DFT results

| formula | symmetry | method | cell volume V (120 atoms) [Å³] | volume per atom [Å³] |
|---|---|---|---|---|
| Tb4GaSbS9 | Aea2, orthorhombic | vdW-DF2 | 2903 | 24.19 |